According to phonons at Γ and the response to a field (r2SCAN), lead magnesium oxide (Pb₂MgO₃) (Pnma) has an effective energy of the polar optical phonons of 29 meV.